First-principles data

According to r²SCAN, the (110) facet of Mg3W2Al18 (#227) (outermost layer 3 Al, subsurface 2 Al) has a work function of 4.17 eV.
At the r²SCAN level, the (001) facet of Ba2LaO3 (#71) shows a work function of 2.67 eV.
At the HSE12 level, the (100) facet of ZrTiSn (#129) (9.9-Å-thick slab) shows a work function of 3.98 eV.
At the r²SCAN level, the (10-10) facet of LaRhIn (#189) (outermost layer La, subsurface Rh) shows a work function of 2.77 eV.
At the r²SCAN level, the (012) facet of Ti2GeSi (#11) shows a work function of 4.39 eV.
According to r²SCAN+D3(BJ)-ATM, the (001) facet of RhPt2Bi4 (#12) (6.1-Å-thick slab) has a work function of 4.02 eV.
At the LDA level, the (210) facet of B2 ZrOs shows a work function of 4.15 eV.
At the MS0 level, the (0001) surface of Ca4Ga2Al (R-3m) (16.7 Å film) shows a work function of 2.41 eV.
At the r²SCAN level, the (110) facet of Nb5In (#123) (9.6-Å-thick slab) shows a work function of 4.60 eV.
According to r²SCAN, the (100) facet of TiNbAu (#129) (8.3-Å-thick slab) has a work function of 3.75 eV.
At the r²SCAN level, the (001) facet of Co4Ir5 (#71) (outermost layer 3 Ir, subsurface Co2Ir) shows a work function of 5.49 eV.
According to r²SCAN, the (101) facet of Sr4V3O10 (#139) (outermost layer O, subsurface Sr, O, Sr and O) has a work function of 2.86 eV.
According to r²SCAN, the (100) facet of Pd2NiF8 (#12) (4.5-Å-thick slab) (remark: not the ground state) has a work function of 7.40 eV.
According to r²SCAN, the (001) facet of D022 VNi3 (outermost layer VNi, subsurface 2 Ni) has a work function of 4.73 eV.
At the r²SCAN+rVV10 level, the (010) surface of Ba3Mg2As4 (C2/m) (ending in Ba3Mg2As4 over Ba3Mg2As4) shows a work function of 3.10 eV.
At the r²SCAN+rVV10 level, the (10-1) facet of AgMo6Te6 (#12) (outermost layer Te, subsurface Te, Ag and Mo) shows a work function of 4.46 eV.
According to r²SCAN, the (111) facet of Ni3CuGe6 (#139) (spin-unpolarized) has a work function of 4.56 eV.
According to r²SCAN+rVV10, the (310) facet of ZrZn (#221) has a work function of 3.88 eV.
At the HSE level, the (10-10) facet of Y4AuCu2Zn (#166) (5.7-Å-thick slab) shows a work function of 3.23 eV.
At the r²SCAN level, the (100) facet of Sc3Ag4Al4 (#71) shows a work function of 3.55 eV.
At the r²SCAN level, the (001) facet of TaRh2 (#62) shows a work function of 4.23 eV.
At the r²SCAN level, the (110) surface of Ta3Sn (Pm-3n) (ending in Sn over Ta) shows a work function of 4.64 eV.
According to r²SCAN, the (010) facet of Ir2Rh3 (#11) (5.7-Å-thick slab) has a work function of 5.14 eV.
At the r²SCAN level, the (11-20) surface of Ti5Si3C (P63/mcm) shows a work function of 4.64 eV.
At the r²SCAN level, the (331) surface of TaMnCo2 (Fm-3m) shows a work function of 4.46 eV.
According to GGA-PBEsol, a (001)-cut slab of YZn3 (~10 Å thick, outermost Zn replaced by Cd) has a work function of 3.23 eV.
According to r²SCAN, the (113) facet of Pt5Sn2 (#123) has a work function of 5.05 eV.
At the r²SCAN+rVV10 level, the (001) facet of Hf2MoTe2 (#139) shows a work function of 3.99 eV.
At the HSE level, the (110) facet of TiIrO4 (#109) (6.9-Å-thick slab) shows a work function of 7.05 eV.
According to r²SCAN, the (0001) surface of Sc3Mg3Rh2 (P-62m) (ending in Mg3Rh2 over 3 Sc) has a work function of 3.77 eV.
According to r²SCAN, the (010) surface of Y2RhB10 (Pbam) (ending in 2 B over Y) has a work function of 3.89 eV.
According to r²SCAN, the (0001) facet of In2Ti5N3 (#166) (outermost layer In, subsurface Ti and N) has a work function of 3.89 eV.